GaTi4N3 (P63/mmc)
functional: r²SCAN
constant-volume heat capacity at 50 K: 13.6 J/(mol K)
constant-volume heat capacity at 100 K: 52.8 J/(mol K)
constant-volume heat capacity at 200 K: 116.8 J/(mol K)
constant-volume heat capacity at 298 K: 151.2 J/(mol K)
constant-volume heat capacity at 600 K: 184.8 J/(mol K)
constant-volume heat capacity at 1000 K: 194.4 J/(mol K)

stenonite (Sr$_2$Al(CO$_3$)F$_5$)
functional: r²SCAN
constant-volume heat capacity at 50 K: 42 J/(mol K)
constant-volume heat capacity at 100 K: 106 J/(mol K)
constant-volume heat capacity at 200 K: 184 J/(mol K)
constant-volume heat capacity at 298 K: 222 J/(mol K)
constant-volume heat capacity at 600 K: 269 J/(mol K)
constant-volume heat capacity at 1000 K: 286 J/(mol K)

chalcopyrite ZnGeSb$_2$
functional: r2SCAN+rVV10
constant-volume heat capacity at 50 K: 37.2 J/(mol K)
constant-volume heat capacity at 100 K: 68.8 J/(mol K)
constant-volume heat capacity at 200 K: 89.6 J/(mol K)
constant-volume heat capacity at 298 K: 95.2 J/(mol K)
constant-volume heat capacity at 600 K: 98.4 J/(mol K)
constant-volume heat capacity at 1000 K: 99.2 J/(mol K)

SrCoIrO$_6$ (P312)
functional: r2SCAN+U
constant-volume heat capacity at 50 K: 29.7 J/(mol K)
constant-volume heat capacity at 100 K: 69.3 J/(mol K)
constant-volume heat capacity at 200 K: 131.4 J/(mol K)
constant-volume heat capacity at 298 K: 168.3 J/(mol K)
constant-volume heat capacity at 600 K: 207.0 J/(mol K)
constant-volume heat capacity at 1000 K: 217.8 J/(mol K)

Ba$_4$As$_2$Se (Fd-3m)
functional: r2SCAN+rVV10
constant-volume heat capacity at 50 K: 100.1 J/(mol K)
constant-volume heat capacity at 100 K: 147.7 J/(mol K)
constant-volume heat capacity at 200 K: 167.3 J/(mol K)
constant-volume heat capacity at 298 K: 171.5 J/(mol K)
constant-volume heat capacity at 600 K: 173.6 J/(mol K)
constant-volume heat capacity at 1000 K: 174.3 J/(mol K)

Ag$_3$TaS$_4$ (Pmn2$_1$)
functional: r²SCAN
constant-volume heat capacity at 50 K: 83.2 J/(mol K)
constant-volume heat capacity at 100 K: 128.8 J/(mol K)
constant-volume heat capacity at 200 K: 169.6 J/(mol K)
constant-volume heat capacity at 298 K: 184.0 J/(mol K)
constant-volume heat capacity at 600 K: 195.2 J/(mol K)
constant-volume heat capacity at 1000 K: 198.4 J/(mol K)

Hg$_3$CdS$_4$ (Pmn2$_1$)
functional: r2SCAN+rVV10
constant-volume heat capacity at 50 K: 84.8 J/(mol K)
constant-volume heat capacity at 100 K: 129.6 J/(mol K)
constant-volume heat capacity at 200 K: 173.6 J/(mol K)
constant-volume heat capacity at 298 K: 187.2 J/(mol K)
constant-volume heat capacity at 600 K: 196.0 J/(mol K)
constant-volume heat capacity at 1000 K: 198.4 J/(mol K)

half-Heusler TiPtSn (F-43m)
functional: r²SCAN
constant-volume heat capacity at 50 K: 20.1 J/(mol K)
constant-volume heat capacity at 100 K: 46.5 J/(mol K)
constant-volume heat capacity at 200 K: 65.4 J/(mol K)
constant-volume heat capacity at 298 K: 70.2 J/(mol K)
constant-volume heat capacity at 600 K: 73.8 J/(mol K)
constant-volume heat capacity at 1000 K: 74.4 J/(mol K)